Computed values

At the r²SCAN+U level, NbMoO₄ in P2₁2₁2, no. 18 shows a volume of the conventional unit cell of 142.0 Å³ and a number of atoms in the cell of 12. According to vdW-DF3-opt2, K4Pd2TeSe2S in Pmm2 has a unit cell volume of 270.4 Å³ and a number of formula units Z of 1. According to revPBE, CuSe3Br in Pmna (remark: it relaxed far from the starting structure) has a volume of the conventional unit cell of 613.4 Å³ and a number of formula units Z of 4. At the DFT-HSE06 level, Ta₃ZrW₂ in P4/mmm, no. 123 shows a volume of the conventional unit cell (6 atoms) of 108.0 Å³. At the DFT-PBE level, diamond-cubic germanium shows a unit cell volume of 191.7 Å³ and a number of atoms in the cell of 8. According to DFT-r2SCAN, SnC in R3m has a unit-cell volume (hexagonal axes, Z = 21) of 675.1 Å³. At the PET-OMat-S (machine-learned potential) level, chalcopyrite copper indium diselenide shows a conventional cell volume (16 atoms) of 405.7 Å³. According to MACE-MPA-0 (machine-learned potential), Ta2NiSi2 in C2/m has a volume of the conventional unit cell (Z = 4) of 279.9 Å³. At the r²SCAN+rVV10 level, matlockite lead chlorofluoride shows a volume of the unit cell of 120.1 Å³, a number of atoms in the cell of 6 and a volume per atom of 20.01 Å³. At the DFT-r2SCAN level, InAgO in C2/m, no. 12 shows a cell volume (24 atoms) of 469.8 Å³. According to SCAN+rVV10, KNaLiVTe₄ in I4̄, no. 82 has a unit-cell volume (16 atoms) of 534.3 Å³. According to PBE+U, Gd₂Cu₉Mn₃P₇ in Pm, no. 6 has a unit-cell volume (Z = 1) of 299.9 Å³ and a volume per atom of 14.28 Å³. At the DFT-PBE level, Na₂NiF₆ in Fm3̄m, no. 225 shows a conventional cell volume (36 atoms) of 454.5 Å³ and a volume per atom of 12.62 Å³. At the DFT-r2SCAN level, Sc6TeO12 in R-3 shows a cell volume V (hexagonal axes, 57 atoms) of 647.5 Å³. At the MACE-MPA-0 (machine-learned potential) level, α-ScHO2 in Pnma shows a cell volume V (Z = 4) of 160.3 Å³. According to SOGGA11, Ti8FeCoRh2 in I4/mmm has a volume of the conventional unit cell (Z = 2) of 371.0 Å³ and a volume per atom of 15.46 Å³.